With DD-r²SCANH, we obtain for Pb3CdS2Se2 in R3m (+1.2% shear strain between [11-20] and [1-100]) a calculated band gap of 1.1 eV.